First-principles data

Ta₂Se₃ in No. 11
functional: DFT-HSE06
volume of the conventional unit cell (Z = 2): 199.5 Å³

KMoS₂ in No. 2
functional: DFT-r2SCAN
volume of the conventional unit cell: 312.5 Å³
number of formula units Z: 4

ferroelectric LN
functional: PET-MAD-S 1.6 (machine-learned potential)
volume of the conventional unit cell (hexagonal axes, Z = 6): 315.9 Å³

Ag2GeS3 in Cc
functional: DFT-PBE
volume of the conventional unit cell: 549.9 Å³
number of formula units Z: 4

AsTeI in C2/m
functional: r2SCAN+rVV10
volume of the conventional unit cell: 383.2 Å³
number of formula units Z: 4

TiRhAu₂ in No. 129
functional: DFT-r2SCAN
volume of the conventional unit cell (Z = 2): 127.8 Å³

paraelectric hexagonal MnScO₃
functional: r2SCAN+U
volume of the conventional unit cell (Z = 2): 111.0 Å³

Tl₃SbS₄ in No. 217
functional: HSEsol
volume of the conventional unit cell: 448.5 Å³
number of atoms in the cell: 16

Ti₂Te₃ in No. 12
functional: DFT-PBEsol
volume of the conventional unit cell (20 atoms): 467.2 Å³

YAg2 in I4/mmm
functional: DFT (LDA)
volume of the conventional unit cell (Z = 2): 118.6 Å³
volume per atom: 19.76 Å³

SmCu₃Fe₄O₁₂ in No. 204
functional: r2SCAN+U
volume of the conventional unit cell (40 atoms): 403.2 Å³

CO2 in Pbcn
functional: DFT (LDA)
volume of the conventional unit cell (Z = 4): 148.0 Å³
volume per atom: 12.33 Å³